At the r2SCAN meta-GGA level, Ti4Cu3O12 (Im-3) shows a plasma frequency of 1.71 eV, a rms Fermi velocity of 2.19 ×10⁵ m/s, a resistivity times mean free path of 37.6 ×10⁻¹⁶ Ω m² and a spin polarisation of current of 99 %.
At the r2SCAN meta-GGA level, BiZrHf (I4mm) shows a plasma frequency of 2.78 eV, a rms Fermi velocity of 3.43 ×10⁵ m/s, a resistivity times mean free path of 23.6 ×10⁻¹⁶ Ω m², a lowest plasma frequency of 2.61 eV, a highest plasma frequency of 3.10 eV and a resistivity times mean free path along best axis of 20.1 ×10⁻¹⁶ Ω m².
According to r2SCAN meta-GGA, Ti2RhTe4 (C2/m) has a plasma frequency of 1.52 eV, a rms Fermi velocity of 2.10 ×10⁵ m/s, a resistivity times mean free path of 49.6 ×10⁻¹⁶ Ω m², a lowest plasma frequency of 1.15 eV, a highest plasma frequency of 1.83 eV and a resistivity times mean free path along best axis of 37.6 ×10⁻¹⁶ Ω m².
According to r2SCAN meta-GGA, Ba7Al4Si9 (Fmm2) has a plasma frequency of 1.31 eV, a rms Fermi velocity of 2.53 ×10⁵ m/s, a resistivity times mean free path of 80.4 ×10⁻¹⁶ Ω m², a lowest plasma frequency of 0.94 eV, a highest plasma frequency of 1.80 eV and a resistivity times mean free path along best axis of 47.0 ×10⁻¹⁶ Ω m².
According to r2SCAN meta-GGA, Zn2NiLa (R3m) has a plasma frequency of 4.32 eV, a rms Fermi velocity of 4.27 ×10⁵ m/s, a resistivity times mean free path of 13.1 ×10⁻¹⁶ Ω m², a lowest plasma frequency of 2.80 eV, a highest plasma frequency of 4.90 eV and a resistivity times mean free path along best axis of 10.5 ×10⁻¹⁶ Ω m².
According to r²SCAN+U, CuEuO2 (R-3m) has a plasma frequency of 0.42 eV, a rms Fermi velocity of 1.06 ×10⁵ m/s, a resistivity times mean free path of 312 ×10⁻¹⁶ Ω m², a lowest plasma frequency of 0.40 eV, a highest plasma frequency of 0.47 eV and a resistivity times mean free path along best axis of 266 ×10⁻¹⁶ Ω m².
According to r2SCAN meta-GGA, Au5Cu2Pd5 (C2/m) has a plasma frequency of 5.54 eV, a rms Fermi velocity of 7.10 ×10⁵ m/s, a resistivity times mean free path of 12.3 ×10⁻¹⁶ Ω m², a lowest plasma frequency of 5.13 eV, a highest plasma frequency of 5.90 eV and a resistivity times mean free path along best axis of 10.8 ×10⁻¹⁶ Ω m².
At the r2SCAN meta-GGA level, CuPd4Sb (C2/m) shows a plasma frequency of 5.49 eV, a rms Fermi velocity of 6.89 ×10⁵ m/s, a resistivity times mean free path of 11.8 ×10⁻¹⁶ Ω m², a lowest plasma frequency of 4.60 eV, a highest plasma frequency of 6.04 eV and a resistivity times mean free path along best axis of 9.81 ×10⁻¹⁶ Ω m².
According to r2SCAN meta-GGA, Hf4NiAs (I422) has a plasma frequency of 2.91 eV, a rms Fermi velocity of 2.36 ×10⁵ m/s, a resistivity times mean free path of 15.3 ×10⁻¹⁶ Ω m², a lowest plasma frequency of 2.60 eV, a highest plasma frequency of 3.46 eV and a resistivity times mean free path along best axis of 12.6 ×10⁻¹⁶ Ω m².
At the r2SCAN meta-GGA level, ZnVZr2 (P4/mmm) shows a plasma frequency of 2.18 eV, a rms Fermi velocity of 3.13 ×10⁵ m/s, a resistivity times mean free path of 34.5 ×10⁻¹⁶ Ω m², a lowest plasma frequency of 1.95 eV, a highest plasma frequency of 2.29 eV and a resistivity times mean free path along best axis of 31.8 ×10⁻¹⁶ Ω m².
At the r2SCAN meta-GGA level, Pd2PtTe4 (C2/m) shows a plasma frequency of 4.09 eV, a rms Fermi velocity of 5.69 ×10⁵ m/s, a resistivity times mean free path of 17.8 ×10⁻¹⁶ Ω m², a lowest plasma frequency of 3.64 eV, a highest plasma frequency of 4.81 eV and a resistivity times mean free path along best axis of 13.6 ×10⁻¹⁶ Ω m².
According to r2SCAN meta-GGA, Ba3Ag2Ga4 (C2/m) has a plasma frequency of 2.95 eV, a rms Fermi velocity of 4.17 ×10⁵ m/s, a resistivity times mean free path of 26.5 ×10⁻¹⁶ Ω m², a lowest plasma frequency of 1.40 eV, a highest plasma frequency of 3.91 eV and a resistivity times mean free path along best axis of 16.0 ×10⁻¹⁶ Ω m².
At the r2SCAN meta-GGA level, Mo2Sc4Ge3C3 (C2/c) shows a plasma frequency of 2.11 eV, a rms Fermi velocity of 3.21 ×10⁵ m/s, a resistivity times mean free path of 40.6 ×10⁻¹⁶ Ω m², a lowest plasma frequency of 1.54 eV, a highest plasma frequency of 2.53 eV and a resistivity times mean free path along best axis of 32.6 ×10⁻¹⁶ Ω m².
At the r2SCAN meta-GGA level, ZnVTi2C (P4/mmm) shows a plasma frequency of 1.81 eV, a rms Fermi velocity of 1.67 ×10⁵ m/s, a resistivity times mean free path of 28.1 ×10⁻¹⁶ Ω m², a lowest plasma frequency of 1.73 eV, a highest plasma frequency of 1.85 eV and a resistivity times mean free path along best axis of 25.8 ×10⁻¹⁶ Ω m².
According to r2SCAN meta-GGA, Y2PtAl3 (P63/mmc) has a plasma frequency of 3.48 eV, a rms Fermi velocity of 3.39 ×10⁵ m/s, a resistivity times mean free path of 14.9 ×10⁻¹⁶ Ω m², a lowest plasma frequency of 2.83 eV, a highest plasma frequency of 4.51 eV and a resistivity times mean free path along best axis of 9.20 ×10⁻¹⁶ Ω m².
At the r2SCAN meta-GGA level, Sc6GeAs3P2 (C2/m) shows a plasma frequency of 2.86 eV, a rms Fermi velocity of 5.53 ×10⁵ m/s, a resistivity times mean free path of 35.4 ×10⁻¹⁶ Ω m², a lowest plasma frequency of 2.54 eV, a highest plasma frequency of 3.25 eV and a resistivity times mean free path along best axis of 26.5 ×10⁻¹⁶ Ω m².